Calculations on rhombohedral Y4AgHg2Ga (R-3m, #166) with r2SCAN yield a volume of the conventional unit cell (hexagonal axes, 24 atoms) of 587.5 Å³.

Calculations on rhombohedral KNaSc2O4 (R-3m, #166) with PBEsol yield a volume of the conventional unit cell (hexagonal axes) of 299.5 Å³, a number of atoms in the cell of 24 and a volume per atom of 12.48 Å³.

Calculations on rhombohedral In3Ga2P3As2 (R3m, #160) with PET-OMat-S (machine-learned potential) yield a volume of the conventional unit cell (hexagonal axes) of 762.1 Å³ and a number of atoms in the cell of 30.

With PBEsol, we obtain for Li2PbGeCl6 (R3) a volume of the conventional unit cell (hexagonal axes, 30 atoms) of 700.1 Å³.

With r2SCAN, we obtain for tetragonal Cu2InGa3 (P-4m2, #115) a volume of the conventional unit cell of 102.8 Å³, a number of formula units Z of 1 and a volume per atom of 17.14 Å³.

With r2SCAN, we obtain for orthorhombic La2Mg4PdAg (Amm2, #38) a volume of the conventional unit cell (Z = 2) of 393.1 Å³.

Calculations on orthorhombic SmLuO3 (Cmcm, #63) with PBE yield a volume of the conventional unit cell of 275.4 Å³ and a number of atoms in the cell of 20.

Calculations on tetragonal Ca6Ir2Ge (I4/mcm, #140) with r2SCAN yield a volume of the conventional unit cell of 970.2 Å³ and a number of formula units Z of 4.

With r2SCAN, we obtain for cubic CsBaHfNbO6 (F-43m, #216) a volume of the conventional unit cell of 571.6 Å³ and a number of atoms in the cell of 40.

With r2SCAN, we obtain for monoclinic CoNi3Cu6 (C2, #5) a volume of the conventional unit cell (Z = 2) of 222.0 Å³ and a volume per atom of 11.10 Å³.

Calculations on thiospinel ZnCr2S4 with PET-OMat-S (machine-learned potential) yield a volume of the conventional unit cell (Z = 8) of 1011 Å³ and a volume per atom of 18.05 Å³.

With r2SCAN+D3(BJ), we obtain for orthorhombic SeO3 (Cmcm, #63) a volume of the conventional unit cell (Z = 4) of 301.9 Å³.

Calculations on monoclinic Hf5C2 (Cm, #8) with r2SCAN yield a volume of the conventional unit cell of 2153 Å³ and a number of formula units Z of 18.

With r2SCAN+U+rVV10, we obtain for Ag3CuCl8 (C2/m) a volume of the conventional unit cell (Z = 2) of 559.7 Å³.

Calculations on orthorhombic Co2Ru4Ge2Si (Amm2, #38) with r2SCAN+rVV10 yield a volume of the conventional unit cell of 235.5 Å³ and a number of atoms in the cell of 18.

With PET-OMAD-S+D3(BJ) (machine-learned potential), we obtain for cubic Mg2SnSe4 (Fd-3m, #227) a volume of the conventional unit cell of 1324 Å³ and a number of atoms in the cell of 56.

Calculations on trigonal Zr2Sn2S7Se (P3m1, #156) with rVV10 yield a volume of the conventional unit cell of 285.3 Å³ and a number of formula units Z of 1.

Calculations on orthorhombic Mg2FeGaO5 (Ima2, #46) with PBE+U yield a volume of the conventional unit cell of 387.7 Å³ and a number of atoms in the cell of 36.

With SevenNet-0 (machine-learned potential), we obtain for orthorhombic Ti2N2O (Cmc2_1, #36) a volume of the conventional unit cell of 329.8 Å³ and a number of formula units Z of 4.

With r2SCAN, we obtain for cubic Ti4Ru7As6 (Im-3m, #229) a volume of the conventional unit cell of 505.6 Å³ and a number of atoms in the cell of 34.

Calculations on SrHgSiS4 (Ama2) with PBE yield a volume of the conventional unit cell of 698.0 Å³, a number of formula units Z of 4 and a volume per atom of 24.93 Å³.

Calculations on hexagonal KAuTe (P6_3/mmc, #194) with HSEsol yield a volume of the conventional unit cell of 183.4 Å³ and a number of atoms in the cell of 6.

With r2SCAN, we obtain for HfTiAuIn (P4mm) a volume of the conventional unit cell of 76.56 Å³ and a number of formula units Z of 1.

With r2SCAN, we obtain for tetragonal BaPd4SbAs2 (P4/mmm, #123) a volume of the conventional unit cell of 164.3 Å³ and a number of atoms in the cell of 8.

With r2SCAN+rVV10, we obtain for Hf2CS2 (P-3m1) a volume of the conventional unit cell of 89.55 Å³ and a number of atoms in the cell of 5.

Calculations on CeNiSn (P63/mmc) with MACE-MPA-0 (machine-learned potential) yield a volume of the conventional unit cell (Z = 2) of 130.5 Å³ and a volume per atom of 21.76 Å³.

With PET-OMAD-S (machine-learned potential), we obtain for trigonal Cd3Zn3SSe5 (P3m1, #156) a volume of the conventional unit cell of 295.6 Å³, a number of atoms in the cell of 12 and a volume per atom of 24.63 Å³.

Calculations on hexagonal TaRh3 (P6_3/mmc, #194) with PBEsol yield a volume of the conventional unit cell (8 atoms) of 113.8 Å³.

With r2SCAN, we obtain for orthorhombic Cs2SnI2Cl2 (Fmm2, #42) a volume of the conventional unit cell (Z = 4) of 1221 Å³ and a volume per atom of 43.62 Å³.

With r2SCAN, we obtain for monoclinic CaIn2TiO6 (Pc, #7) a volume of the conventional unit cell of 483.2 Å³ and a number of atoms in the cell of 40.

Calculations on Mg5O2Te3 (I-4m2) with r2SCAN yield a volume of the conventional unit cell (Z = 2) of 450.6 Å³.

Calculations on monoclinic Ta2TcSbS6 (C2/m, #12) with optB86b-vdW yield a volume of the conventional unit cell (Z = 4) of 802.4 Å³ and a volume per atom of 20.06 Å³.